First-principles data

Q: What does r²SCAN give for Mg5B2 in R-3m?
A: The volume of the conventional unit cell (hexagonal axes, 84 atoms) is 1409 Å³ and the volume per atom is 16.77 Å³.

Q: What does HSE06 give for Li₂GeSe₃ in Imm2, #44?
A: The volume of the conventional unit cell is 283.1 Å³, the number of formula units Z is 2 and the volume per atom is 23.59 Å³.

Task: estimate the MACE-MPA-0 (machine-learned potential) result for In₃BP₄ in Amm2, #38.
Answer: volume of the conventional unit cell (16 atoms) 360.5 Å³

Q: What does PBEsol give for Co₈Sb₃As in P4mm, #99?
A: The volume of the conventional unit cell is 160.2 Å³, the number of formula units Z is 1 and the volume per atom is 13.35 Å³.

Q: What does PET-OMat-S (machine-learned potential) give for YInScAlN4 in Cm?
A: The volume of the conventional unit cell (16 atoms) is 236.4 Å³.

Task: estimate the PBEsol result for KLiNb₂O₆ in R32, #155.
Answer: volume of the conventional unit cell (hexagonal axes) 357.1 Å³, number of atoms in the cell 30 and volume per atom 11.90 Å³

Q: What does r²SCAN give for Zr8CoNi2 in I4/mmm?
A: The volume of the conventional unit cell (22 atoms) is 436.5 Å³.

Task: estimate the HSE06+D3 result for β-zirconium nitride chloride.
Answer: volume of the conventional unit cell (hexagonal axes, 18 atoms) 299.5 Å³

Task: estimate the r²SCAN result for Hg₄SSeTe₂ in P4̄2m, #111.
Answer: volume of the conventional unit cell 252.2 Å³ and number of atoms in the cell 8

Task: estimate the HSE06 result for ScHfSnN in P-3m1.
Answer: volume of the conventional unit cell 133.4 Å³ and number of formula units Z 2

Q: What does LDA give for BiPTe₂S in P2/m, #10?
A: The volume of the conventional unit cell (Z = 2) is 267.1 Å³ and the volume per atom is 26.71 Å³.

Task: estimate the PBE result for CsMnCrF6 in Imma.
Answer: volume of the conventional unit cell (36 atoms) 606.6 Å³